Task: estimate the r2SCAN result for barium strontium iron oxide (BaSrFe4O8) in Cmc2_1.
Answer: net magnetic moment 0.00 μB per formula unit

Q: What does r2SCAN+rVV10 give for BaCo2Sn2 intermetallic in I4/mmm (remark: another spin order may be lower)?
A: The net magnetic moment is 2.96 μB per formula unit.

Task: estimate the r2SCAN result for nickel boride (Ni8B) in Fm-3m.
Answer: net magnetic moment 3.58 μB per formula unit

Task: estimate the r2SCAN result for double perovskite MoCoSr2O6 in I4/m (remark: the magnetic order is undecided).
Answer: net magnetic moment 0.00 μB per formula unit

Task: estimate the HSE06 result for FeRh3Al2 in P4/mmm.
Answer: net magnetic moment 4.52 μB per formula unit

Q: What does r2SCAN+rVV10 give for Na2SO4 in Pnma?
A: The net magnetic moment is 0.00 μB per formula unit.

Q: What does r2SCAN give for WMoIr2Co4 in Amm2 (remark: another spin order may be lower)?
A: The net magnetic moment is 3.33 μB per formula unit.

Q: What does r2SCAN give for FeIr2Al3 intermetallic in P4/mmm?
A: The net magnetic moment is 0.11 μB per formula unit.

Task: estimate the PBEsol result for NiFe intermetallic in P-6m2.
Answer: net magnetic moment 3.04 μB per formula unit

Task: estimate the PBE+U result for lithium nickel aluminum fluoride (LiNiAlF6) in P321 (remark: another spin order may be lower).
Answer: net magnetic moment 2.00 μB per formula unit

Q: What does r2SCAN give for iron manganese boride (FeMnB2) in Pmc2_1?
A: The net magnetic moment is 3.95 μB per formula unit.

Q: What does LDA give for gold cobalt nickel oxide (Au3Co2NiO6) in C2/m (remark: not the ground state)?
A: The net magnetic moment is 0.81 μB per formula unit.

Task: estimate the r2SCAN result for barium titanium oxide (BaTiO3) in Cmcm.
Answer: net magnetic moment 0.00 μB per formula unit

Task: estimate the r2SCAN result for Fe3Al5 intermetallic in Cmmm (remark: another spin order may be lower).
Answer: net magnetic moment 4.78 μB per formula unit

Task: estimate the PBE+U result for Cr2Ca2SiO7 in P-42_1m (remark: another spin order may be lower).
Answer: net magnetic moment 6.0 μB per formula unit

Q: What does PBE give for CrBO3 in C2/c?
A: The net magnetic moment is 0.00 μB per formula unit.

Task: estimate the r2SCAN+U result for hexagonal NiSrO3 in P6_3/mmc.
Answer: net magnetic moment 0.00 μB per formula unit

Q: What does r2SCAN+U give for mercury chromium oxide (Hg2CrO5) in P-1?
A: The net magnetic moment is 0.00 μB per formula unit.

Task: estimate the r2SCAN result for nickel silicide (NiSi) in Immm.
Answer: net magnetic moment 0.00 μB per formula unit

Q: What does r2SCAN give for TaFeIr2Al2 intermetallic in P-3m1?
A: The net magnetic moment is 0.00 μB per formula unit.

Q: What does r2SCAN give for V2TaC2P in P6_3/mmc?
A: The net magnetic moment is 0.00 μB per formula unit.

Q: What does r2SCAN give for strontium iron arsenide (SrFe4As12) in Im-3?
A: The net magnetic moment is 0.00 μB per formula unit.

Q: What does HSE06 give for lithium vanadium rhenium oxide (LiV2ReO9) in P4/n?
A: The net magnetic moment is 0.00 μB per formula unit.

Task: estimate the r2SCAN+D3 result for thortveitite-type Mn2P2O7 in C2/m (remark: D3 may have made this false; in its own antiferromagnetic order).
Answer: net magnetic moment 0.00 μB per formula unit

Task: estimate the r2SCAN+U result for copper gallium tungsten oxide (Cu3Ga2W2O12) in Pn-3.
Answer: net magnetic moment 0.00 μB per formula unit

Q: What does r2SCAN+rVV10 give for Zn12Mg2CaGeF32 in C2?
A: The net magnetic moment is 0.00 μB per formula unit.

Task: estimate the r2SCAN result for Ta2Nb3C4 in C2/m.
Answer: net magnetic moment 0.00 μB per formula unit

Q: What does PBEsol give for Fe2Ni3 intermetallic in C2/m?
A: The net magnetic moment is 7.08 μB per formula unit.

Task: estimate the r2SCAN+rVV10 result for potassium tantalum bromide (KTaBr6) in F-43m.
Answer: net magnetic moment 0.00 μB per formula unit

Q: What does r2SCAN+rVV10 give for PbCN2 in C2/m?
A: The net magnetic moment is 0.00 μB per formula unit.

Task: estimate the r2SCAN result for Zr4Zn5Al9 intermetallic in Cmmm.
Answer: net magnetic moment 0.00 μB per formula unit

Q: What does r2SCAN give for lithium oxide (LiO2) in Cmc2_1 (remark: the magnetic order is undecided)?
A: The net magnetic moment is 1.00 μB per formula unit.